| Formula | Space group | Method | Result |
|---|---|---|---|
| BaGa6Rh | P4/mmm, tetragonal | r²SCAN | ε2 at 0.5 eV excluding the intraband (Drude) term 66; ε2 at 0.75 eV excluding the intraband (Drude) term 60; ε2 at 1 eV excluding the intraband (Drude) term 44; ε2 at 1.25 eV excluding the intraband (Drude) term 27; ε2 at 1.5 eV excluding the intraband (Drude) term 21; ε2 at 2 eV excluding the intraband (Drude) term 18 |
| VMoB2 | Pmc21 | r²SCAN | ε2 at 3 eV excluding the intraband (Drude) term 15; ε2 at 5 eV excluding the intraband (Drude) term 13 |
| B6C | R-3m | r²SCAN | ε2 at 3 eV excluding the intraband (Drude) term 10; ε2 at 5 eV excluding the intraband (Drude) term 2.0 |
| Ac2HgIr | R-3m, rhombohedral | r²SCAN | ε2 at 3 eV excluding the intraband (Drude) term 9.1; ε2 at 5 eV excluding the intraband (Drude) term 4.1 |
| CHfRu | P-62m, hexagonal | r²SCAN | ε2 at 0.5 eV excluding the intraband (Drude) term 21; ε2 at 0.75 eV excluding the intraband (Drude) term 12; ε2 at 1 eV excluding the intraband (Drude) term 17; ε2 at 1.25 eV excluding the intraband (Drude) term 12; ε2 at 1.5 eV excluding the intraband (Drude) term 13; ε2 at 2 eV excluding the intraband (Drude) term 17 |
| AlLa2Mg | Imm2, orthorhombic | r²SCAN | ε2 at 0.5 eV excluding the intraband (Drude) term 72; ε2 at 0.75 eV excluding the intraband (Drude) term 57; ε2 at 1 eV excluding the intraband (Drude) term 37; ε2 at 1.25 eV excluding the intraband (Drude) term 34; ε2 at 1.5 eV excluding the intraband (Drude) term 28; ε2 at 2 eV excluding the intraband (Drude) term 23 |
| Cr5Ge2V | P-4m2, tetragonal | r²SCAN | ε2 at 0.5 eV excluding the intraband (Drude) term 48; ε2 at 0.75 eV excluding the intraband (Drude) term 31; ε2 at 1 eV excluding the intraband (Drude) term 31; ε2 at 1.25 eV excluding the intraband (Drude) term 48; ε2 at 1.5 eV excluding the intraband (Drude) term 48; ε2 at 2 eV excluding the intraband (Drude) term 40 |
| YbIrGe | Pnma | r²SCAN | ε2 at 3 eV excluding the intraband (Drude) term 12; ε2 at 5 eV excluding the intraband (Drude) term 8.4 |